Calculated properties

[DFT-r2SCAN] hexagonal Zr6BeGe2 (P-62m, #189): conventional cell volume (Z = 1) = 177.2 Å³
[DFT-PBEsol] monoclinic AgCd2AlSe4 (Cm, #8): conventional cell volume = 418.7 Å³, number of formula units Z = 2, volume per atom = 26.17 Å³
[DFT-r2SCAN] monoclinic Na5Ni3O8 (C2/m, #12): conventional cell volume (Z = 2) = 316.8 Å³
[DFT-r2SCAN] trigonal K3Nb3O6(BO3)2 (P31m, #157): conventional cell volume = 265.2 Å³, number of atoms in the cell = 20
[DFT-r2SCAN] cubic Ir2ZnGa (Fm-3m, #225): conventional cell volume = 217.8 Å³, number of atoms in the cell = 16
[DFT-PBEsol] Cu3In4 (I4/mmm): conventional cell volume (Z = 2) = 262.5 Å³
[revPBE+D3(BJ)] orthorhombic NaLiH4N2 (Fdd2, #43): conventional cell volume = 550.3 Å³, number of formula units Z = 8
[DFT-PBEsol] hexagonal Ni6SnSb (P-6m2, #187): conventional cell volume (8 atoms) = 99.32 Å³
[DFT-r2SCAN] CsFe4As2 (R-3m): conventional cell volume (hexagonal axes, Z = 3) = 412.9 Å³
[DFT-PBEsol] Co2RhAl3 (P-3m1): conventional cell volume (Z = 1) = 71.65 Å³, volume per atom = 11.94 Å³
[PET-OMat-S (machine-learned potential)] alpha-aluminium trifluoride (R-3c, #167): conventional cell volume (hexagonal axes, Z = 6) = 277.9 Å³
[LC-ωPBE] monoclinic BaSrBiTaO6 (Cm, #8): conventional cell volume (Z = 2) = 303.2 Å³, volume per atom = 15.16 Å³